Calculated properties

Crystal & Symmetry & Theory & Result \\
\hline
NaI2 & C2/m & PET-OMat-S (machine-learned potential) & cell volume V 492.4 Å³; number of formula units Z 4 \\
cubic NbKN₂ & Fd3̄m & PBEsol & cell volume V (32 atoms) 679.5 Å³ \\